PBEsol predicts that Cr2B3 (space group Cmcm) has a volume of the unit cell (20 atoms) of 153.0 Å³. PBEsol predicts that HfVO4 (space group Pc, no. 7) has a volume of the unit cell (12 atoms) of 124.5 Å³. SevenNet-0 (machine-learned potential) gives Y2Hf2Ni3 (space group R-3m, no. 166) a cell volume V (hexagonal axes) of 426.0 Å³ and a number of atoms in the cell of 21. MACE-MPA-0 (machine-learned potential) predicts that ordered Ba0.5Ca0.5HfO3 (space group Pm, no. 6) (remark: doubtful) has a unit cell volume (10 atoms) of 145.3 Å³.